Simulation summary

- Mn₃FeIr₁₂ (space group Im3̄m): PBEsol (remark: another spin order may be lower) magnetic moment per formula unit 8.13 μB
- VPd₃ (space group Fmmm): WC magnetic moment per formula unit 0.50 μB